Computed values

Zr2Ru3IrSi2Ge (Amm2) | DFT (r2SCAN) | unit cell volume (18 atoms) 274.4 Å³
Li2SiO3 (Cmc2_1) | DFT (PBEsol) | unit cell volume 235.9 Å³ | number of atoms in the cell 24
CoNiSi4 (R-3m) | DFT (PBEsol) | volume of the conventional unit cell (hexagonal axes) 455.9 Å³ | number of atoms in the cell 36 | volume per atom 12.66 Å³
ordered ZnSe0.25S0.75 (P-43m) | Stillinger-Weber (force field) | cell volume V (8 atoms) 166.5 Å³ | volume per atom 20.81 Å³
YHOSe (P21/m) | r2SCAN+D3(BJ)-ATM | unit cell volume 132.6 Å³ | number of atoms in the cell 8 | volume per atom 16.57 Å³
Li2NbSe2Br (R-3m) | HSE06+D3 | conventional cell volume (hexagonal axes, Z = 6) 613.1 Å³
NiSi2Sb (P3m1) | r2SCAN+rVV10 | volume of the conventional unit cell (80 atoms) 1419 Å³
YPd2P2 (P4/mmm) | hybrid DFT (HSE06) | cell volume V 82.52 Å³ | number of formula units Z 1
zinc blende GaSb (F-43m) | PW91 | volume of the unit cell (8 atoms) 238.5 Å³
LuCu2O4 (I41/a) | DFT (r2SCAN) | cell volume V 295.7 Å³ | number of formula units Z 4 | volume per atom 10.56 Å³
Fe3Pt4Cu (P4/mmm) | hybrid DFT (HSE06) | conventional cell volume (Z = 1) 112.2 Å³
Na2TlVSe4 (I-42m) | r2SCAN+rVV10 | cell volume V (Z = 2) 411.2 Å³